Computed values

Within PET-MAD-S 1.6 (machine-learned potential), PbF3 (No. 225) is found to have a cell volume V (Z = 8) of 738.2 Å³ and a volume per atom of 23.07 Å³. Within HSE, AuRbO2 (No. 11) is found to have a conventional cell volume (Z = 2) of 177.2 Å³. Pd2Ba2SeS3 (No. 6) was studied in GGA-PBEsol, where its cell volume V equals 203.0 Å³ and its number of formula units Z equals 1. BiAuCl4 (No. 12) was studied in PBE+D3(BJ), where its cell volume V (12 atoms) equals 346.1 Å³.